Calculated properties

## Hg3Te2I2 in C2/c
r2SCAN+rVV10 results
unit-cell volume: 1977 Å³
number of formula units Z: 8

## Ga2ZnMgBa in I-4m2
r2SCAN meta-GGA results
unit cell volume (10 atoms): 236.9 Å³

## Ga3In2P2As3 in Imm2
PET-OMAD-S (machine-learned potential) results
unit cell volume (20 atoms): 474.8 Å³

## FeMn2Cl6 in Pbcn
r2SCAN+U+rVV10 results
volume of the unit cell: 769.3 Å³
number of formula units Z: 4